Ca3Al2P4 in #15 by DFT (r2SCAN) → unit cell volume 801.4 Å³, number of atoms in the cell 36
SmEr9Bi2Pt2Sn7Ge2SiO42 in #12 by DFT (r2SCAN) → unit cell volume 1600 Å³, number of formula units Z 2
rock-salt GdN by SevenNet-l3i5 (machine-learned potential) → unit cell volume 124.1 Å³, number of atoms in the cell 8, volume per atom 15.52 Å³
ZrPt2SSe5 in #156 by r2SCAN+D3(BJ) → unit cell volume (Z = 1) 197.0 Å³
SnSi2As3 in #12 by optB86b-vdW → cell volume V (24 atoms) 589.4 Å³
K2Bi(BO3)(CO3) in R-3m by r2SCAN+rVV10 → conventional cell volume (hexagonal axes, 66 atoms) 938.5 Å³
FeO in #131 by r2SCAN+U → unit cell volume 48.76 Å³, number of atoms in the cell 4
TaNb2Se5 in #1 by r2SCAN+rVV10 → unit cell volume 657.3 Å³, number of formula units Z 4
Ba3AsAt2 in #12 by r2SCAN+rVV10 → unit cell volume 1029 Å³, number of atoms in the cell 24
Ta3AgSi in #127 by DFT (r2SCAN) → unit cell volume (Z = 4) 336.0 Å³
Li2TlNbO4 in #121 by SevenNet-l3i5 (machine-learned potential) → volume of the unit cell (Z = 2) 240.0 Å³
Sc2AlGaO6 in Cm by DFT (PBEsol) → conventional cell volume 218.0 Å³, number of formula units Z 2
In5AlP4As2 in P3m1 by DFT (r2SCAN) → volume of the unit cell 308.1 Å³, number of atoms in the cell 12, volume per atom 25.68 Å³
KNa4Br5 in #166 by DFT (LDA) → conventional cell volume (hexagonal axes) 784.0 Å³, number of formula units Z 3, volume per atom 26.13 Å³
NaSrP in P-62m by DFT (PBE) → unit cell volume 231.1 Å³, number of atoms in the cell 9
BaSb2O4 in P-1 by DFT (r2SCAN) → unit-cell volume (7 atoms) 129.2 Å³
FrAgNpSe3 in #63 by r2SCAN+rVV10 → unit-cell volume 734.4 Å³, number of formula units Z 4, volume per atom 30.60 Å³
Ti2Mo2Ni in #139 by DFT (r2SCAN) → unit cell volume 147.7 Å³, number of formula units Z 2
In4PAs2Sb in #121 by DFT (PBEsol) → unit cell volume 463.3 Å³, number of formula units Z 2, volume per atom 28.95 Å³
SnGeSe2 in P4/mmm by DFT (LDA) → conventional cell volume (4 atoms) 94.22 Å³
La6LuGaO in #216 by SevenNet-0 (machine-learned potential) → conventional cell volume 1079 Å³, number of atoms in the cell 36, volume per atom 29.97 Å³
Ba2InSb3Te in #8 by DFT (r2SCAN) → unit cell volume (Z = 2) 509.5 Å³, volume per atom 36.39 Å³
CaNi2SiO6 in Cc by PBE+U → unit cell volume (40 atoms) 455.2 Å³
GeSc2SeTe3 in #160 by rev-vdW-DF2 → unit cell volume (hexagonal axes, 21 atoms) 617.6 Å³
BaSrNi4V4O16 in #120 by r2SCAN+U → unit cell volume 1254 Å³, number of atoms in the cell 104
TiTaN3 in #62 by DFT (r2SCAN) → unit cell volume 193.2 Å³, number of formula units Z 4
In4As3Sb in #25 by hybrid DFT (HSE06) → unit cell volume 240.4 Å³, number of atoms in the cell 8
Hg24Zn7PdSe32 in #5 by DFT (r2SCAN) → conventional cell volume (128 atoms) 3542 Å³
CsCaPuBr6 in #163 by r2SCAN+U → unit-cell volume (18 atoms) 783.7 Å³, volume per atom 43.54 Å³
KMnO(PO4) in #33 by r2SCAN+U → volume of the unit cell 802.6 Å³, number of formula units Z 8
Ba2V2O7 in #2 by DFT (r2SCAN) → volume of the unit cell 721.2 Å³, number of formula units Z 4, volume per atom 16.39 Å³
YMg3Pt12 in #123 by DFT (r2SCAN) → conventional cell volume (Z = 1) 250.9 Å³, volume per atom 15.68 Å³